{"compound": "N2 S1 Te2 Y4", "space_group": "C2/m", "system": "calculated at 300 K", "method": "DFT (r2SCAN)", "κL [W m⁻¹ K⁻¹]": 4.4, "kL (no isotope scattering) [W m⁻¹ K⁻¹]": 4.4, "phonon thermal conductivity κph in grains of size 100 nm [W m⁻¹ K⁻¹]": 3.1, "lattice contribution to the thermal diffusivity [mm²/s]": 2.9, "CV [MJ/(m³ K)]": 1.51, "heat-capacity-weighted phonon–phonon linewidth in per cent of frequency": 1.4}
{"compound": "mayenite electride (Ca6Al7O16)", "system": "calculated at 300 K", "method": "DFT (r2SCAN)", "remark": "metallic, and in good metals electrons carry most of the heat; the lattice part leaves out scattering by electrons, so may be too high", "κL [W m⁻¹ K⁻¹]": 4.5, "kL (no isotope scattering) [W m⁻¹ K⁻¹]": 4.5, "phonon thermal conductivity κph in grains of size 100 nm [W m⁻¹ K⁻¹]": 2.8, "lattice contribution to the thermal diffusivity [mm²/s]": 2.2, "CV [MJ/(m³ K)]": 2.01, "heat-capacity-weighted phonon–phonon linewidth in per cent of frequency": 2.0}
{"compound": "As4 Cu2 Mg2 Sr3", "space_group": "P-3m1", "system": "calculated at 600 K", "method": "DFT (r2SCAN)", "lattice contribution to the thermal conductivity parallel to a [W m⁻¹ K⁻¹]": 2.2, "phonon thermal conductivity along b [W m⁻¹ K⁻¹]": 2.2, "lattice thermal conductivity κl in the c direction [W m⁻¹ K⁻¹]": 1.6}
{"compound": "O8 Sn3 Zn2", "space_group": "P63mc", "system": "calculated at 600 K", "method": "DFT (r2SCAN)", "κL [W m⁻¹ K⁻¹]": 3.8, "kL (no isotope scattering) [W m⁻¹ K⁻¹]": 3.8, "phonon thermal conductivity κph in grains of size 100 nm [W m⁻¹ K⁻¹]": 3.0, "lattice contribution to the thermal diffusivity [mm²/s]": 1.2, "CV [MJ/(m³ K)]": 3.18, "heat-capacity-weighted phonon–phonon linewidth in per cent of frequency": 3.6}
{"compound": "PrGaO3 (praseodymium gallate)", "space_group": "Pnma", "system": "calculated at 600 K", "method": "DFT (r2SCAN)", "lattice contribution to the thermal conductivity parallel to a [W m⁻¹ K⁻¹]": 2.8, "phonon thermal conductivity along b [W m⁻¹ K⁻¹]": 3.1, "lattice thermal conductivity κl in the c direction [W m⁻¹ K⁻¹]": 3.4}
{"compound": "P2 S6 Ti1", "space_group": "Fdd2", "system": "calculated at 300 K", "method": "DFT (r2SCAN)", "κL [W m⁻¹ K⁻¹]": 2.7, "kL (no isotope scattering) [W m⁻¹ K⁻¹]": 2.7, "phonon thermal conductivity κph in grains of size 100 nm [W m⁻¹ K⁻¹]": 1.8, "lattice contribution to the thermal diffusivity [mm²/s]": 2.0, "CV [MJ/(m³ K)]": 1.32, "heat-capacity-weighted phonon–phonon linewidth in per cent of frequency": 1.3}
{"compound": "Ti2ZnN MAX phase", "system": "calculated at 600 K", "method": "DFT (r2SCAN)", "remark": "metallic, and in good metals electrons carry most of the heat; by r2SCAN, their part is 21 W/(m K) at 300 K; the lattice part leaves out scattering by electrons, so may be too high", "κL [W m⁻¹ K⁻¹]": 4.4, "kL (no isotope scattering) [W m⁻¹ K⁻¹]": 4.4, "phonon thermal conductivity κph in grains of size 100 nm [W m⁻¹ K⁻¹]": 3.3, "lattice contribution to the thermal diffusivity [mm²/s]": 1.5, "CV [MJ/(m³ K)]": 3.01, "heat-capacity-weighted phonon–phonon linewidth in per cent of frequency": 4.6}
{"compound": "As3 In5 S3", "space_group": "Pmm2", "system": "calculated at 300 K", "method": "r2SCAN+rVV10", "lattice contribution to the thermal conductivity parallel to a [W m⁻¹ K⁻¹]": 6.5, "phonon thermal conductivity along b [W m⁻¹ K⁻¹]": 2.5, "lattice thermal conductivity κl in the c direction [W m⁻¹ K⁻¹]": 3.6}
{"compound": "Co1 Na4 O6 Te1", "space_group": "P2/c", "system": "calculated at 300 K", "method": "r2SCAN+U", "lattice contribution to the thermal conductivity parallel to a [W m⁻¹ K⁻¹]": 3.5, "phonon thermal conductivity along b [W m⁻¹ K⁻¹]": 2.8, "lattice thermal conductivity κl in the c direction [W m⁻¹ K⁻¹]": 4.2}
{"compound": "Ca2 Se4 Zr1", "space_group": "Pbam", "system": "calculated at 300 K", "method": "r2SCAN+rVV10", "lattice contribution to the thermal conductivity parallel to a [W m⁻¹ K⁻¹]": 1.2, "phonon thermal conductivity along b [W m⁻¹ K⁻¹]": 0.89, "lattice thermal conductivity κl in the c direction [W m⁻¹ K⁻¹]": 2.5}
{"compound": "Rh1 Te1 Y1", "space_group": "F-43m", "system": "calculated at 600 K", "method": "DFT (r2SCAN)", "κL [W m⁻¹ K⁻¹]": 3.3, "kL (no isotope scattering) [W m⁻¹ K⁻¹]": 3.3, "phonon thermal conductivity κph in grains of size 100 nm [W m⁻¹ K⁻¹]": 2.6, "lattice contribution to the thermal diffusivity [mm²/s]": 1.8, "CV [MJ/(m³ K)]": 1.79, "heat-capacity-weighted phonon–phonon linewidth in per cent of frequency": 1.8}
{"compound": "Gd1 Rb1 Se2", "space_group": "R-3m", "system": "calculated at 300 K", "method": "r2SCAN+rVV10", "κL [W m⁻¹ K⁻¹]": 3.4, "kL (no isotope scattering) [W m⁻¹ K⁻¹]": 3.5, "phonon thermal conductivity κph in grains of size 100 nm [W m⁻¹ K⁻¹]": 2.7, "lattice contribution to the thermal diffusivity [mm²/s]": 2.6, "CV [MJ/(m³ K)]": 1.31, "heat-capacity-weighted phonon–phonon linewidth in per cent of frequency": 1.1}